First-principles data

DFT-PBEsol predicts that SrPdZnGa (R3m) has a cell volume V (hexagonal axes) of 266.8 Å³ and a number of formula units Z of 3. r²SCAN+U gives Ba2CuWO6 (C2/m) a unit cell volume (40 atoms) of 558.4 Å³. HSE06+D3 gives 3R-CuCrO2 a unit cell volume (hexagonal axes) of 127.8 Å³ and a number of formula units Z of 3. r²SCAN+SOC predicts that NbMo (Imma) has a unit-cell volume of 133.8 Å³, a number of formula units Z of 4 and a volume per atom of 16.72 Å³. DFT-r2SCAN predicts that Rh5Ga2As (Pbam) has a volume of the unit cell (Z = 2) of 223.0 Å³ and a volume per atom of 13.94 Å³. PET-MAD-S 1.6 (machine-learned potential) predicts that InBSH4 (F-43m) has a unit cell volume of 277.6 Å³, a number of atoms in the cell of 28 and a volume per atom of 9.915 Å³. DFT-r2SCAN gives SrIr4Ga2Ge4 (I-42m) a unit cell volume (Z = 2) of 399.1 Å³ and a volume per atom of 18.14 Å³. MACE-MPA-0 (machine-learned potential) gives YPO4 (P6222) a cell volume V (18 atoms) of 372.6 Å³ and a volume per atom of 20.70 Å³.